Computed values

SnIrO4 (P2/m); r²SCAN+rVV10; unit cell volume (78 atoms) 876.7 Å³; volume per atom 11.24 Å³
TiInSn (P2₁/m); PET-OMat-S (machine-learned potential); unit cell volume (Z = 2) 127.2 Å³
CdHgSSe (P3m1); DFT (PBE); unit-cell volume 113.7 Å³; number of formula units Z 1
BaZn₂P₂ (I4/mmm); DFT (PBEsol); volume of the conventional unit cell 205.3 Å³; number of atoms in the cell 10; volume per atom 20.53 Å³
IrIn₆ (P4/mmm); DFT (PBEsol); unit cell volume 164.9 Å³; number of atoms in the cell 7
NiCu₂Al₅ (Pmm2); DFT (PBEsol); unit cell volume (8 atoms) 109.6 Å³
SrMnCl₄ (P2/c); r²SCAN+U+rVV10; unit cell volume 301.2 Å³; number of atoms in the cell 12
PtAuSn3Ge5 (P1); PET-OMat-S (machine-learned potential); unit cell volume (10 atoms) 214.7 Å³
Au₂CoSn (P4mm); DFT (PBEsol); volume of the unit cell (4 atoms) 65.86 Å³
Ge₄Te₃Se (R3m); DFT (PBE); cell volume V (hexagonal axes) 652.6 Å³; number of formula units Z 3
SrCaHf₂O₆ (Imm2); HSE06 hybrid DFT; unit cell volume (20 atoms) 265.7 Å³
BaYAgF₆ (P3̄1c); r2SCAN meta-GGA; cell volume V 348.7 Å³; number of atoms in the cell 18
In₅GaSbAs₅ (P3m1); MACE-MPA-0 (machine-learned potential); unit cell volume 356.8 Å³; number of atoms in the cell 12
Ba2ZrTiO6 (P4/mmm); r2SCAN meta-GGA; conventional cell volume 138.1 Å³; number of formula units Z 1
monoclinic NaSbS2 (C2/c); rev-vdW-DF2; unit-cell volume (Z = 4) 380.3 Å³
NaMnF₄ (P2₁/c); r2SCAN meta-GGA; cell volume V 144.1 Å³; number of formula units Z 2